Computed values

r2SCAN+U gives VFeSbO₆ [P4₂nm] an rms displacement of O along c at 298 K of 0.063 Å and a u_rms,⊥c(O, 298 K) of 0.073 Å.

r2SCAN + spin-orbit coupling gives C26H34N4 [P-1] a valence-band spin splitting of 0.00 meV, a spin-splitting parameter α of the valence band of 0.00 eV Å, a conduction band spin-splitting energy of 0.00 meV and a conduction-band spin-splitting constant α of 0.00 eV Å.